Simulation summary

With r2SCAN meta-GGA, we obtain for K3Ag2O4 [Cmcm] an O-site Vzz of -10.3 ×10²¹ V/m², an EFG asymmetry parameter η at the O site of 0.80, a magnitude of the O quadrupole coupling constant of 6.39 MHz and a highest nuclear quadrupole resonance frequency of oxygen of 1.75 MHz. With r2SCAN+rVV10, we obtain for CsYZnTe2Se [Cmcm] a Cs-site Vzz of 5.66 ×10²¹ V/m², an EFG asymmetry parameter η at the Cs site of 0.01, a magnitude of the Cs quadrupole coupling constant of 0.470 MHz, a highest nuclear quadrupole resonance frequency of cesium of 0.101 MHz, an Y-site Vzz of 2.34 ×10²¹ V/m² and an EFG asymmetry parameter η at the Y site of 0.60. With r2SCAN meta-GGA, we obtain for EuSn(PO4)2 [C2/m] a P-site Vzz of -3.13 ×10²¹ V/m² and an EFG asymmetry parameter η at the P site of 0.01. With r2SCAN meta-GGA, we obtain for La2PdPtAl2 [Pmc21] a Pd-site Vzz of 16.3 ×10²¹ V/m², an EFG asymmetry parameter η at the Pd site of 0.03, a magnitude of the Pd quadrupole coupling constant of 260 MHz and a highest nuclear quadrupole resonance frequency of palladium of 78.0 MHz. Calculations on Hf2TiAs3 [P-3m1] with r2SCAN meta-GGA yield a Hf-site Vzz of 0.85 ×10²¹ V/m², an EFG asymmetry parameter η at the Hf site of 0.22, a magnitude of the Hf quadrupole coupling constant of 69.5 MHz, a highest nuclear quadrupole resonance frequency of hafnium of 14.8 MHz, a Ti-site Vzz of -1.01 ×10²¹ V/m² and an EFG asymmetry parameter η at the Ti site of 0.83. With r2SCAN+rVV10, we obtain for Ba2Zn2Sb2O [P6_3/mmc] a Zn-site Vzz of -1.33 ×10²¹ V/m², an EFG asymmetry parameter η at the Zn site of 0.00, a magnitude of the Zn quadrupole coupling constant of 3.94 MHz, a highest nuclear quadrupole resonance frequency of zinc of 1.18 MHz, a Sb-site Vzz of -19.2 ×10²¹ V/m² and an EFG asymmetry parameter η at the Sb site of 0.00. With r2SCAN meta-GGA, we obtain for SrCaFe2As2F2 [P4mm] a Sr-site Vzz of -1.04 ×10²¹ V/m², an EFG asymmetry parameter η at the Sr site of 0.25, a magnitude of the Sr quadrupole coupling constant of 7.67 MHz, a highest nuclear quadrupole resonance frequency of strontium of 1.27 MHz, a Ca-site Vzz of 0.88 ×10²¹ V/m² and an EFG asymmetry parameter η at the Ca site of 0.16. With r2SCAN+rVV10, we obtain for Rb3Sr2USe6 [C2/m] a Sr-site Vzz of 2.42 ×10²¹ V/m², an EFG asymmetry parameter η at the Sr site of 0.13, a magnitude of the Sr quadrupole coupling constant of 17.8 MHz and a highest nuclear quadrupole resonance frequency of strontium of 2.97 MHz.